crystal, symmetry, theory, result
monoclinic Ba2In2Al, "C2/m, No. 12", r²SCAN, interband ε2 (3 eV) 12; interband ε2 (5 eV) 4.2
hexagonal SrZnSn, "P6_3/mmc, No. 194", r²SCAN, interband ε2 (3 eV) 12; interband ε2 (5 eV) 6.2
rhombohedral PtSnSi, "R-3m, No. 166", r²SCAN, interband ε2 (3 eV) 12; interband ε2 (5 eV) 6.3
monoclinic ordered LaMg0.5Zn1.5Pt, "Cm, No. 8", r²SCAN, interband ε2 (0.5 eV) 67; interband ε2 (0.75 eV) 39; interband ε2 (1 eV) 29; interband ε2 (1.25 eV) 22; interband ε2 (1.5 eV) 20; interband ε2 (2 eV) 21
orthorhombic TaRuRhPd, "Pmmm, No. 47", r²SCAN, interband ε2 (0.5 eV) 36; interband ε2 (0.75 eV) 37; interband ε2 (1 eV) 37; interband ε2 (1.25 eV) 32; interband ε2 (1.5 eV) 29; interband ε2 (2 eV) 45
monoclinic La2MgPt2Al3, "Cm, No. 8", r²SCAN, interband ε2 (0.5 eV) 57; interband ε2 (0.75 eV) 32; interband ε2 (1 eV) 29; interband ε2 (1.25 eV) 26; interband ε2 (1.5 eV) 24; interband ε2 (2 eV) 20
InTiTe2, P-3m1, r²SCAN+rVV10, interband ε2 (3 eV) 15; interband ε2 (5 eV) 8.2
Mn2TiGa, Fm-3m, r²SCAN, interband ε2 (3 eV) 12; interband ε2 (5 eV) 10
cubic ordered Hf0.5Ti0.5Nb, "F-43m, No. 216", r²SCAN, interband ε2 (3 eV) 17; interband ε2 (5 eV) 11
monoclinic Y5SnSe5, "C2/m, No. 12", r²SCAN+rVV10, interband ε2 (3 eV) 5.2; interband ε2 (5 eV) 6.6
orthorhombic HfZr2N3, "Immm, No. 71", r²SCAN, interband ε2 (3 eV) 0.80; interband ε2 (5 eV) 3.0
orthorhombic NdAuAl, "Pnma, No. 62", r²SCAN, interband ε2 (3 eV) 9.2; interband ε2 (5 eV) 7.9
orthorhombic Y6Ni2Cu, "Immm, No. 71", r²SCAN, interband ε2 (3 eV) 10; interband ε2 (5 eV) 5.0
TiVInC, P-6m2, r²SCAN, interband ε2 (3 eV) 14; interband ε2 (5 eV) 13
orthorhombic SrZr5N7, "Cmcm, No. 63", r²SCAN, interband ε2 (0.5 eV) 8.4; interband ε2 (0.75 eV) 10; interband ε2 (1 eV) 17; interband ε2 (1.25 eV) 3.2; interband ε2 (1.5 eV) 1.0; interband ε2 (2 eV) 0.86
Y2IrCu, P21/m, r²SCAN, interband ε2 (3 eV) 12; interband ε2 (5 eV) 6.0
Mg6ZnAl, P-6m2, r²SCAN, interband ε2 (3 eV) 4.7; interband ε2 (5 eV) 0.81
orthorhombic YMg4Ni, "Pmma, No. 51", r²SCAN, interband ε2 (0.5 eV) 81; interband ε2 (0.75 eV) 53; interband ε2 (1 eV) 38; interband ε2 (1.25 eV) 31; interband ε2 (1.5 eV) 27; interband ε2 (2 eV) 20
cubic RhPtAgIn, "F-43m, No. 216", r²SCAN, interband ε2 (3 eV) 11; interband ε2 (5 eV) 5.8
tetragonal Mn2FeSi, "I4/mmm, No. 139", r²SCAN, interband ε2 (0.5 eV) 35; interband ε2 (0.75 eV) 30; interband ε2 (1 eV) 26; interband ε2 (1.25 eV) 27; interband ε2 (1.5 eV) 21; interband ε2 (2 eV) 21
orthorhombic Pd2AuBi2, "Immm, No. 71", r²SCAN, interband ε2 (0.5 eV) 56; interband ε2 (0.75 eV) 47; interband ε2 (1 eV) 44; interband ε2 (1.25 eV) 40; interband ε2 (1.5 eV) 36; interband ε2 (2 eV) 23
tetragonal LaCu2AlSn, "P4/nmm, No. 129", r²SCAN, interband ε2 (0.5 eV) 63; interband ε2 (0.75 eV) 27; interband ε2 (1 eV) 20; interband ε2 (1.25 eV) 18; interband ε2 (1.5 eV) 16; interband ε2 (2 eV) 14
monoclinic PdAuSe4, "P2/m, No. 10", r²SCAN, interband ε2 (0.5 eV) 37; interband ε2 (0.75 eV) 20; interband ε2 (1 eV) 22; interband ε2 (1.25 eV) 13; interband ε2 (1.5 eV) 12; interband ε2 (2 eV) 14
cubic ScMgPdAl, "F-43m, No. 216", r²SCAN, interband ε2 (0.5 eV) 0.19; interband ε2 (0.75 eV) 0.07; interband ε2 (1 eV) 8.1; interband ε2 (1.25 eV) 30; interband ε2 (1.5 eV) 36; interband ε2 (2 eV) 24